Computed values

Calculations on HfSnO₄ (space group #119) with vdW-DF3-opt1 yield a unit-cell volume (Z = 2) of 167.5 Å³ and a volume per atom of 13.96 Å³.